tetragonal CrAsSiO (P4/nmm, No. 129) / MS-PBEl / magnetic moment 0.00 μB/formula unit